## Ba<sub>2</sub>SnPbO<sub>6</sub> [#123]
PBEsol results
volume of the unit cell (Z = 1): 148.7 Å³

## VZr<sub>2</sub> [#191]
HSE06 results
volume of the unit cell (Z = 1): 60.70 Å³

## RbNa<sub>2</sub>Cu<sub>3</sub>P<sub>2</sub> [#166]
r²SCAN results
volume of the unit cell (hexagonal axes, Z = 3): 486.7 Å³
volume per atom: 20.28 Å³

## lonsdaleite (C) [P63/mmc]
LDA results
volume of the unit cell: 22.57 Å³
number of atoms in the cell: 4
volume per atom: 5.642 Å³

## SrCaCu3 [Cmcm]
r²SCAN results
volume of the unit cell: 453.2 Å³
number of formula units Z: 4

## CaZn<sub>5</sub>As<sub>4</sub> [#164]
r²SCAN results
volume of the unit cell: 196.3 Å³
number of atoms in the cell: 10

## Ag<sub>3</sub>CuNi<sub>2</sub>Sn<sub>2</sub> [#6]
PBEsol results
volume of the unit cell (Z = 2): 248.1 Å³
volume per atom: 15.50 Å³

## LiScS<sub>2</sub> [#166]
r²SCAN results
volume of the unit cell (hexagonal axes, Z = 3): 215.0 Å³
volume per atom: 17.92 Å³